Calculated properties

When In3GaTe4 (P63/mmc, no. 194) is calculated with r2SCAN+rVV10, the magnetic moment is 0.00 μB per formula unit.
When Fe2CoNiB4 (Pm, no. 6) is calculated with DFT-PBEsol (remark: another spin order may be lower), the net moment is 1.13 μB per formula unit.
When InUS4 (P2/m, no. 10) is calculated with r2SCAN+rVV10, the total spin moment per formula unit is 0.00 μB.
When EuNi3Al6 (Pmmn) is calculated with PBE+U (remark: another spin order may be lower), the total magnetic moment is 7.04 μB per formula unit.
When Na2OsTaO6 (C2/m, no. 12) is calculated with r2SCAN+rVV10, the total magnetic moment is 0.00 μB per formula unit.
We ran r2SCAN+U+rVV10 on rock-salt CaO (Fm-3m) and found that its total magnetic moment per formula unit is 0.00 μB.
When MnCo3 (P4/mmm, no. 123) is calculated with DFT-PBE, the total magnetic moment is 8.48 μB per formula unit.
We ran r2SCAN+rVV10 on ZrTi2Co6Sn3 (Immm, no. 71) (remark: another spin order may be lower) and found that its net magnetic moment per formula unit is 6.0 μB.
We ran r2SCAN+U on orthorhombic BiNiO3 (Pnma) and found that its total spin moment per formula unit is 0.00 μB.
We ran BEEF-vdW on Ni3In2 (P63/mmc) and found that its net magnetic moment per formula unit is 0.00 μB.
We ran r2SCAN+rVV10 on VPt2Se6 (C2/m, no. 12) (remark: doubtful: the cell's symmetry or starting geometry may have kept it from a lower structure; another spin order may be lower) and found that its magnetic moment is 1.61 μB per formula unit.
When Ba3SbI3 (Pm-3m, no. 221) is calculated with HSEsol, the total spin moment is 0.00 μB/formula unit.
We ran r2SCANh on huntite-type GdFe3(BO3)4 (remark: in its own antiferromagnetic order) and found that its total spin moment per formula unit is 0.00 μB.
When SnTaS2 (P63/mmc, no. 194) is calculated with DFT-r2SCAN, the net magnetic moment is 0.00 μB/formula unit.
We ran DFT-PBE on Co2NiZn (P4/mmm, no. 123) (remark: another spin order may be lower) and found that its total spin moment is 3.59 μB per formula unit.
When Cs2(NO3)Cl (Cm, no. 8) is calculated with DFT-r2SCAN, the total spin moment is 0.00 μB per formula unit.